At the PBEsol level, Ba2PdHg3Ga4 (P-4m2) shows a cell volume V of 235.0 Å³ and a number of atoms in the cell of 10.
According to rev-vdW-DF2, LiAuTaI6 (R3) has a cell volume V (hexagonal axes) of 899.5 Å³, a number of atoms in the cell of 27 and a volume per atom of 33.32 Å³.
At the r2SCAN level, Ti5Co4Cu (P4/mmm) shows a cell volume V (Z = 1) of 135.5 Å³ and a volume per atom of 13.55 Å³.
At the r2SCAN level, NaIrGe2As (I4mm) shows a cell volume V of 194.9 Å³, a number of atoms in the cell of 10 and a volume per atom of 19.49 Å³.
According to r2SCAN, Ti2GaSi (Pmma) has a cell volume V (Z = 2) of 123.7 Å³ and a volume per atom of 15.46 Å³.
At the r2SCAN level, SiTe3 (Pnma) shows a cell volume V of 568.0 Å³ and a number of formula units Z of 4.
According to PET-OMAD-S (machine-learned potential), Zr2Ge2SeS (P4mm) has a cell volume V of 107.8 Å³, a number of formula units Z of 1 and a volume per atom of 17.97 Å³.
According to r²SCAN+D3(BJ), ScSeCl7 (P1) has a cell volume V of 506.0 Å³ and a number of atoms in the cell of 18.